DFT results

## yttrium aluminum garnet (Al₅Y₃O₁₂)
revPBE results
compression modulus: 160 GPa
expt.: bulk modulus = 180 GPa

## PtRh₂Y (space group No. 166)
r²SCAN results
color coordinate L*: 83
CIE a*: 1
b* value: 3
C*: 3

## 1T-HfSe₂, under uniaxial strain of +1.5% in the [11̄00] direction
HSE06+D3 results
mean strain normal to the load axis: -0.218 %

## BaCuO₄ (space group No. 2)
r2SCAN+U results
phonon mean free path at 50% cumulative lattice thermal conductivity at room temperature (BTE, r2SCAN+U): 22.7 nm
r2SCAN+U BTE 4ph share of heat-carrying phonon scattering at room temperature: 11.9 %
fraction of bulk lattice thermal conductivity retained at a grain size of 50 nm (300 K, r2SCAN+U): 66 %

## Ca2Cu2Ga, (100) film, about 8 Å thick
AM05 results
WF: 2.62 eV

## AgCeIBr₄ (space group No. 12)
r2SCAN+rVV10 results
nearest-neighbour bond length d(Ce–Br): 2.70 Å
nearest-neighbour bond length d(Ag–Br): 2.73 Å
nearest-neighbour bond length d(Ce–I): 3.10 Å

## U₂Tl₅Br₁₂ (space group No. 12)
r2SCAN+U results
saturation magnetic polarisation J_s: 0.075 T
spin polarisation at the Fermi level: 100 %

## Sn₂Ag₂Sr (space group No. 12)
r²SCAN results
interband part of Im ε(ω) at a photon energy of 3 eV: 11
interband part of Im ε(ω) at a photon energy of 5 eV: 5.5